Compound & Space group & Theory & Result & measured \\
\hline
Cu-Au-Ga compound Cu2Au5Ga & I4/mmm, no. 139 & r²SCAN & energy above hull 49 meV/atom; cohesive energy 3.51 eV/atom; states at Fermi level 0.29 per eV per atom; unenhanced Sommerfeld coefficient 5.44 mJ/(mol K²); density 15.43 g/cm³; formation energy with spin-orbit coupling -0.051 eV/atom & - \\
BaCrCuAs2 (barium chromium copper arsenide) & I-4m2, no. 119 & r²SCAN & energy above hull 0.0 meV/atom; cohesive energy 3.75 eV/atom; states at Fermi level 0.39 per eV per atom; unenhanced Sommerfeld coefficient 4.55 mJ/(mol K²); density 6.06 g/cm³ & - \\
Ac3Mn2PuN6 & C2/m & r²SCAN & energy above hull 104 meV/atom; cohesive energy 5.16 eV/atom; states at Fermi level 0.24 per eV per atom; unenhanced Sommerfeld coefficient 6.8 mJ/(mol K²); density 8.73 g/cm³; formation energy with spin-orbit coupling -1.093 eV/atom & - \\
La5Ir2Sb & I4/mcm & r²SCAN & energy above hull 23 meV/atom; cohesive energy 5.45 eV/atom; states at Fermi level 0.78 per eV per atom; unenhanced Sommerfeld coefficient 14.64 mJ/(mol K²); density 8.55 g/cm³; formation energy with spin-orbit coupling -0.885 eV/atom & - \\
CaAg2Si2 (calcium silver silicide) & P4/nmm, no. 129 & r²SCAN & energy above hull 157 meV/atom; cohesive energy 3.58 eV/atom; states at Fermi level 0.36 per eV per atom; unenhanced Sommerfeld coefficient 4.30 mJ/(mol K²); density 5.37 g/cm³ & - \\
Cu-Zn compound Cu3Zn13 & Amm2, no. 38 & r²SCAN & energy above hull 9 meV/atom; cohesive energy 1.99 eV/atom; states at Fermi level 0.19 per eV per atom; unenhanced Sommerfeld coefficient 7.2 mJ/(mol K²); density 8.07 g/cm³ & - \\
Cs4Na3CeF12 (cesium sodium cerium fluoride) & Im-3m, no. 229 & r²SCAN & energy above hull 61 meV/atom; cohesive energy 4.08 eV/atom; states at Fermi level 0.60 per eV per atom; unenhanced Sommerfeld coefficient 28.4 mJ/(mol K²); density 4.31 g/cm³ & - \\
Nb4AuSnB2 (niobium gold tin boride) & P-6m2, no. 187 & r²SCAN & energy above hull 99 meV/atom; cohesive energy 6.03 eV/atom; states at Fermi level 0.46 per eV per atom; unenhanced Sommerfeld coefficient 8.72 mJ/(mol K²); density 9.23 g/cm³; formation energy with spin-orbit coupling -0.440 eV/atom & - \\
As1 C2 Sc4 & Cmcm, no. 63 & r²SCAN & energy above hull 0.0 meV/atom; cohesive energy 5.83 eV/atom; states at Fermi level 0.17 per eV per atom; unenhanced Sommerfeld coefficient 2.73 mJ/(mol K²); density 4.10 g/cm³ & - \\
V-Ni compound V8Ni & I4/mmm, no. 139 & r²SCAN & energy above hull 4 meV/atom; cohesive energy 4.74 eV/atom; states at Fermi level 0.90 per eV per atom; unenhanced Sommerfeld coefficient 18.99 mJ/(mol K²); density 6.68 g/cm³ & - \\
La-Au-Sn compound La4AuSn & P21/m, no. 11 & r²SCAN & energy above hull 55 meV/atom; cohesive energy 4.37 eV/atom; states at Fermi level 0.92 per eV per atom; unenhanced Sommerfeld coefficient 13.02 mJ/(mol K²); density 7.67 g/cm³; formation energy with spin-orbit coupling -0.646 eV/atom & - \\
La-Mg-In compound La2MgIn & P4/mmm, no. 123 & r²SCAN & energy above hull 26 meV/atom; cohesive energy 3.39 eV/atom; states at Fermi level 0.86 per eV per atom; unenhanced Sommerfeld coefficient 8.12 mJ/(mol K²); density 5.54 g/cm³ & - \\
La4AgIn12 & Im-3m & r²SCAN & energy above hull 1 meV/atom; cohesive energy 3.35 eV/atom; states at Fermi level 0.44 per eV per atom; unenhanced Sommerfeld coefficient 17.7 mJ/(mol K²); density 7.54 g/cm³ & - \\
Sr-Ga-Al compound SrGaAl & P4/nmm, no. 129 & r²SCAN & energy above hull 0.0 meV/atom; cohesive energy 3.20 eV/atom; states at Fermi level 0.19 per eV per atom; unenhanced Sommerfeld coefficient 1.35 mJ/(mol K²); density 4.11 g/cm³ & - \\
Cs2CuU3O12 (cesium copper uranium oxide) & R-3m, no. 166 & r²SCAN & energy above hull 77 meV/atom; cohesive energy 5.69 eV/atom; states at Fermi level 0.39 per eV per atom; unenhanced Sommerfeld coefficient 16.7 mJ/(mol K²); density 6.53 g/cm³; formation energy with spin-orbit coupling -2.657 eV/atom & - \\
Sc-Mg-Pt compound Sc2MgPt2 & Immm, no. 71 & r²SCAN & energy above hull 35 meV/atom; cohesive energy 5.29 eV/atom; states at Fermi level 0.78 per eV per atom; unenhanced Sommerfeld coefficient 9.20 mJ/(mol K²); density 8.90 g/cm³; formation energy with spin-orbit coupling -1.053 eV/atom & - \\
La3Y2Sc & Cmmm & r²SCAN & energy above hull 78 meV/atom; cohesive energy 3.93 eV/atom; states at Fermi level 1.30 per eV per atom; unenhanced Sommerfeld coefficient 18.36 mJ/(mol K²); density 5.17 g/cm³ & - \\
V-Fe-Rh compound V4FeRh4 & I4/mmm, no. 139 & r²SCAN & energy above hull 114 meV/atom; cohesive energy 5.30 eV/atom; states at Fermi level 0.81 per eV per atom; unenhanced Sommerfeld coefficient 17.10 mJ/(mol K²); density 9.26 g/cm³ & - \\
Ni-Cu-Sn compound Ni6Cu5Sn & Cmmm, no. 65 & r²SCAN & energy above hull 66 meV/atom; cohesive energy 4.20 eV/atom; states at Fermi level 0.61 per eV per atom; unenhanced Sommerfeld coefficient 17.2 mJ/(mol K²); density 9.45 g/cm³; formation energy with spin-orbit coupling 0.021 eV/atom & - \\
CeHoEr2N4 (cerium holmium erbium nitride) & P2/m, no. 10 & r²SCAN & energy above hull 26 meV/atom; states at Fermi level 0.42 per eV per atom; unenhanced Sommerfeld coefficient 7.92 mJ/(mol K²); density 9.88 g/cm³; net moment without the 4f moments of Ho and Er 0.57 μB per formula unit & - \\
La5B2N6 & C2/m & r²SCAN & energy above hull 0.0 meV/atom; cohesive energy 6.21 eV/atom; states at Fermi level 0.09 per eV per atom; unenhanced Sommerfeld coefficient 2.9 mJ/(mol K²); density 6.56 g/cm³ & La5B2N6 (monoclinic): density = 6.55 g/cm³ (X-ray density) \\
Mo-Ga compound Mo6Ga31 & P-1, no. 2 & r²SCAN & energy above hull 21 meV/atom; cohesive energy 3.41 eV/atom; states at Fermi level 0.30 per eV per atom; unenhanced Sommerfeld coefficient 26.3 mJ/(mol K²); density 7.09 g/cm³ & - \\
Ca-Mg-Pd compound CaMgPd6 & P4/mmm, no. 123 & r²SCAN & energy above hull 34 meV/atom; cohesive energy 4.04 eV/atom; states at Fermi level 0.84 per eV per atom; unenhanced Sommerfeld coefficient 15.84 mJ/(mol K²); density 9.04 g/cm³ & - \\
MgHfIn2 & P4/mmm & r²SCAN & energy above hull 71 meV/atom; cohesive energy 3.37 eV/atom; states at Fermi level 0.44 per eV per atom; unenhanced Sommerfeld coefficient 4.16 mJ/(mol K²); density 8.22 g/cm³; formation energy with spin-orbit coupling -0.157 eV/atom & - \\